First-principles data

According to DFT-PBEsol, PdNi in R-3m (remark: doubtful: the k-mesh, or the interpolation on it, may be too coarse) has a total magnetic moment of 1.01 μB/formula unit.

At the DFT (r2SCAN) level, triclinic PbBi2MgO8 in P-1, #2 shows a total magnetic moment of 0.00 μB/formula unit.

At the DFT (r2SCAN) level, Pr2MoO6 in I41/acd (remark: 4f moments left out) shows a total magnetic moment of 0.00 μB/formula unit.

According to DFT (r2SCAN), Pt3Si in I4/mcm has a total magnetic moment of 0.00 μB/formula unit.

According to DFT (r2SCAN), orthorhombic YRhSn2 in Cmcm, #63 has a total magnetic moment of 0.00 μB/formula unit.

According to DFT-PBEsol, cubic MnIr3 in Pm-3m, #221 (remark: other calculations of this phase find no net moment) has a total magnetic moment of 1.96 μB/formula unit.

According to hybrid DFT (HSE06), monoclinic CuAlSi2P4 in Pc, #7 has a total magnetic moment of 0.00 μB/formula unit.

At the r2SCAN+rVV10 level, triclinic La2ZnRhSe6 in P-1, #2 shows a total magnetic moment of 0.00 μB/formula unit.

At the DFT (r2SCAN) level, monoclinic Sr2Ca3Si2N6 in C2/m, #12 shows a total magnetic moment of 0.00 μB/formula unit.

At the DFT (r2SCAN) level, hexagonal SmRhBi in P-62m, #189 (remark: 4f moments left out) shows a total magnetic moment of 0.00 μB/formula unit.

According to DFT (r2SCAN), tetragonal ZrAl in P4/mmm, #123 has a total magnetic moment of 0.00 μB/formula unit.

According to r2SCAN+rVV10, Co11Si5 in Pm-3m (remark: another spin order may be lower) has a total magnetic moment of 13.68 μB/formula unit.

At the DFT-PBE level, AlAsO4 in P3121 shows a total magnetic moment of 0.00 μB/formula unit.

At the PBE+U level, monoclinic ScVO2F2 in C2/c, #15 (remark: another spin order may be lower) shows a total magnetic moment of 2.00 μB/formula unit.

At the DFT (r2SCAN) level, orthorhombic Zn2BeO3 in Cmc21, #36 shows a total magnetic moment of 0.00 μB/formula unit.

According to r2SCAN+U+rVV10, FeZrCl6 in P-31c (remark: the magnetic order is undecided) has a total magnetic moment of 0.00 μB/formula unit.